DFT-PBEsol run on ordered Hg0.2Zn0.8Te (I-4m2, tetragonal), (1 0 0) slab, 8.7 Å thin film finished: surface energy = 0.28 J/m2
DFT-PBEsol run on WFe2Ni (I4/mmm, tetragonal) finished: lowest optical phonon at the zone centre (negative if imaginary) = 163.8 cm⁻¹
hybrid DFT (HSE06) run on amorphous InGaZnO4, Fe on In's site, mean over sites (remark: this method failed its lab check; a learned potential made the glass; often metastable) finished: transition level above valence band (0/-1) = 3.03 eV, transition level below conduction band (0/-1) = -0.34 eV
MACE-MPA-0 (machine-learned potential) run on Zn2Ge3O8 (C2/m, monoclinic) finished: lowest optical phonon at the zone centre (negative if imaginary) = 120.7 cm⁻¹
DFT (r2SCAN) run on Rb3GaF6 (P-1) finished: elastic constant (C24) = -1.0 GPa, elastic constant (C25) = -3.7 GPa, elastic constant (C26) = -6.2 GPa, elastic constant (C34) = -7.5 GPa, elastic constant (C35) = -4.6 GPa, elastic constant (C36) = -1.9 GPa
DFT (r2SCAN) run on ScHfCoIr (F-43m, cubic) finished: states at Fermi level with spin-orbit coupling = 0.29 per eV per atom, cohesive energy with spin-orbit coupling = 6.06 eV/atom
hybrid DFT (HSE06) run on Cd3BeTe4 (P-43m, cubic), Va_Te center finished: transition level above valence band (+2/0) = 0.82 eV, transition level below conduction band (+2/0) = 1.27 eV, transition level above valence band (0/-2) = 1.88 eV, transition level below conduction band (0/-2) = 0.22 eV
DFT (r2SCAN) run on Li2AcInSe4 (P3121, trigonal) finished: density = 5.19 g/cm³, energy above competing phases = 70 meV/atom, cohesive energy = 3.87 eV/atom
DFT (r2SCAN) run on CuAu-I-type MnPd (remark: metallic, and in good metals electrons carry most of the heat) finished: electronic thermal conductivity by Wiedemann Franz at 300 K (PBEsol) = 61 W/(m K), bulk over shear modulus = 1.95, longitudinal sound speed = 5.14 km/s, transverse sound speed = 2.84 km/s, mean sound speed = 3.16 km/s, Debye temperature = 385 K, minimum lattice thermal conductivity = 1.0 W/(m K)
DFT-PBEsol run on AgAu5P (P4/mmm, tetragonal) finished: lowest optical phonon at the zone centre (negative if imaginary) = 54.02 cm⁻¹
DFT (r2SCAN) run on Zr4RuAlC2 (P-6m2), (11-20) surface, 6.5 Å film finished: mean distance to the nearest neighbour = 2.274 Å, distance between the film's outermost nuclei = 4.938 Å, shortest distance between two atoms = 2.135 Å
DFT (r2SCAN) run on Pd3Pt (Cmmm, orthorhombic) (remark: metallic, and in good metals electrons carry most of the heat) finished: electronic thermal conductivity by Wiedemann Franz at 300 K = 66 W/(m K), bulk over shear modulus = 3.38, longitudinal sound speed = 4.47 km/s, transverse sound speed = 2.06 km/s, mean sound speed = 2.32 km/s, Debye temperature = 280 K, minimum lattice thermal conductivity = 0.78 W/(m K)
DFT (r2SCAN) run on Pd16Se7 (I-43m, cubic) finished: states at the Fermi level per eV per atom of its element (Pd 4d) = 0.59, states at the Fermi level per eV per atom of its element (Se 4p) = 0.69
DFT-PBEsol run on Ag3In (C2/m, monoclinic), Ga_In center, site fraction 1/8 finished: substitution energy = 0.18 eV
r2SCAN+rVV10 run on Sc5SbTe5 (C2/m, monoclinic), (0 0 1) slab, a half layer of Te termination above ScTe finished: outer atoms move out from slab middle (Te) = 0.06 Å
r2SCAN + spin-orbit coupling run on SrCaSi (Pnma, orthorhombic) (remark: The undoped crystal's own electrons and holes change the coefficient by 10 μV/K or more up to 10¹⁸ per cm³ at 600 K and up to 10¹⁹ at 900 K, and the second set's often at heavier doping and lower temperature too. Those values, of which some even have their sign reversed, hang on the gap, and on giving electrons and holes the same relaxation time. r2SCAN usually makes a gap too narrow) finished: undoped conductivity over relaxation time (a, 600 K) = 0.0061 ×10¹⁸ per Ω m s, undoped conductivity over relaxation time (a, 900 K) = 0.096 ×10¹⁸ per Ω m s, undoped conductivity over relaxation time (b, 600 K) = 0.019 ×10¹⁸ per Ω m s, undoped conductivity over relaxation time (b, 900 K) = 0.30 ×10¹⁸ per Ω m s, undoped conductivity over relaxation time (c, 600 K) = 0.0041 ×10¹⁸ per Ω m s, undoped conductivity over relaxation time (c, 900 K) = 0.074 ×10¹⁸ per Ω m s
DFT (r2SCAN) run on Cu2Au8In (C2/m, monoclinic) finished: elastic constant (C44) = 26.8 GPa, elastic constant (C55) = 13.6 GPa, elastic constant (C66) = 33.4 GPa, elastic constant (C15) = -8.5 GPa, elastic constant (C25) = 5.0 GPa, elastic constant (C35) = 1.8 GPa
DFT (r2SCAN) run on Ti2Rh2In (P4/mbm) finished: unscreened plasma energy of free electrons = 3.69 eV, least unscreened plasma energy over polarisations = 3.51 eV, lowest plasmon = 12.03 eV, sunlight absorbed by an opaque piece = 41 %, daylight through a 10 nm film = 16 %, width of hyperbolic range = 0.00 eV
r2SCAN+rVV10 run on Cs2MnTe3 (Cmcm) finished: sizes of spin moments (with spin-orbit coupling, Mn) = 4.04 μB
DFT (r2SCAN) run on CaIrSn2 (Cmcm, orthorhombic) finished: absorption of a small sphere in water (400 to 700 nm) = 15 μm²/μm³, absorption of a small sphere in water (700 to 1350 nm) = 7.2 μm²/μm³
hybrid DFT (HSE06) run on LaCu2P2, (10-11) film, about 12 Å thick (on the ordered crystal's own axes), with Zr for the outermost La finished: density of states within about 0.2 eV of the Fermi level = 0.358 states/eV per atom
hybrid DFT (HSE06) run on ScRhAu2 (P4/mmm, tetragonal), -1.5% [110] uniaxial strain finished: lowest optical phonon at the zone centre (negative if imaginary) = 93.04 cm⁻¹
DFT (r2SCAN) run on Hf2NbRh5 (Pbam, orthorhombic) finished: interband ε2 (0.5 eV) = 80, interband ε2 (0.75 eV) = 50, interband ε2 (1 eV) = 38, interband ε2 (1.25 eV) = 31, interband ε2 (1.5 eV) = 27, interband ε2 (2 eV) = 23
r2SCAN+U run on AgMn(PO4)2 (P-1) finished: field gradient Vzz (P) = -1.08 ×10²¹ V/m², field gradient's asymmetry (P) = 0.66
DFT-PBEsol run on Y12InSn3 (P4/mmm, tetragonal) finished: density of states within about 0.4 eV of the Fermi level = 1.217 states/eV per atom
r2SCAN with HSE06 band edges run on SiN2 (Pa-3), interstitial H, in the growth that favours it most finished: formation energy with Fermi level in mid gap = 3.45 eV
hybrid DFT (HSE06) run on La2O2Te (I4/mmm, tetragonal) finished: computed band gap = 2.77 eV
DFT (r2SCAN) run on Gd2Cu2In (P4/mbm, tetragonal) finished: states at the Fermi level = 0.48 per eV per atom
r2SCAN+rVV10 run on FrCeCuTe3 (Cmcm, orthorhombic) finished: computed least direct gap = 0.56 eV, computed band gap with spin-orbit coupling = 0.46 eV, computed least direct gap with spin-orbit coupling = 0.49 eV
hybrid DFT (HSE06) run on Zn2BiS (R-3m, rhombohedral) finished: density of states within about 0.2 eV of the Fermi level = 0.209 states/eV per atom, mean Fermi velocity = 9.996 10⁵ m/s
DFT (r2SCAN) run on ZrMoCr4 (F-43m, cubic) (remark: The state that began with all its spins parallel has lost its moments, and lies 2.7 meV per spin above this order in r2SCAN, which is far less than parallel spins do in the model. So its spins don't follow the model, and none of these values can be relied on) finished: Curie Weiss temperature = -752 K
r2SCAN+rVV10 run on tetragonal InGaP2 (100) [zincblende (110)] on top of rhombohedral RhF3 (10-14) finished: work of separation = 2.17 J/m², shortest distance across = 1.84 Å, interface dipole = -2.98 eV